Calculated properties

With DFT (PBEsol), we obtain for orthorhombic Ni₂Pd₃PtSi₃ (space group Amm2) a volume of the conventional unit cell of 233.6 Å³ and a number of formula units Z of 2.

Calculations on kotulskite (PdTe) with r2SCAN meta-GGA yield a unit cell volume of 87.04 Å³ and a number of formula units Z of 2.